Computed values

According to r2SCAN with spin–orbit coupling, C2H8Li2N10O3 in P-1 has a spin splitting ΔE_VB of 0.00 meV, a k-linear spin-splitting coefficient of the valence band of 0.00 eV Å, a CB spin splitting of 0.00 meV and a conduction-band spin-splitting coefficient α of 0.00 eV Å.
At the r2SCAN level, a (10-1) slab of Hf6N5 in C2/m shows a work function Φ of 2.70 eV.
At the r2SCAN level, Sc2Pd4GaAl in P4/mmm shows a formation energy per atom of -0.92 eV atom⁻¹.
According to r2SCAN shifted to the HSE06 gap, Tl2PbMnO6 in R3 has a computed onset energy in excess of the band gap E_g of 0.17 eV, a photon energy at which the direct absorption coefficient reaches 10 μm⁻¹ of 1.93 eV, a 589 nm absorption coefficient due to k-conserving transitions of 18 per μm and an ideal solar cell efficiency η (thickness L = 0.5 μm, direct absorption) of 26.4 %.
According to r2SCAN+rVV10, GeSb2Se4 in R3m (at 300 K) has a median free path of the heat carriers of 6.6 nm, a median velocity of the phonons responsible for heat conduction of 1.6 km/s and a median lifetime of the phonons responsible for heat conduction of 4.6 ps.
At the r2SCAN level, Mg3Nb6O11 in P-3m1 (remark: By 300 K the gap moves by over half of itself, which is too much for a theory of second order) shows a valence band edge slope dE_v/dT at 300 K with fixed lattice parameters of 0.16 meV/K, a VBM ZPR (fixed lattice) of 110 meV and a fixed-lattice ΔE_VBM(300 K) of 136 meV.
At the r2SCAN+D3(BJ) level, MgGa2SnO6 in P-3m1 shows a lowest photon energy hν with α ≥ 10 μm⁻¹ of 4.746 eV, a reflectance at 589 nm of 11.24 %, a real refractive index (589 nm) of 2.003, a k (589 nm) of 0.093, a real refractive index (193 nm) of 2.009 and a k (193 nm) of 0.429.
At the r2SCAN level, LaZr3N5 in R3 shows a volume of 13.1 Å^3/atom.
According to r2SCAN+U, Fe6O5F7 in C2 has a saturation magnetisation μ_0M_s of 0.058 T.
According to r2SCAN with spin–orbit coupling, C16H14Cl2N2 in P-1 has a spin splitting ΔE_VB of 0.00 meV, a k-linear spin-splitting coefficient of the valence band of 0.00 eV Å, a CB spin splitting of 0.00 meV and a conduction-band spin-splitting coefficient α of 0.00 eV Å.
At the r2SCAN level, the Be-Li pair (Be_Ga–Li_Ga) in GaN shows a (2-/3-) charge transition level above the VBM of 1.53 eV.
According to r2SCAN+U, Mn2CrO5 in P2/c has a volume of 10.0 Å^3/atom.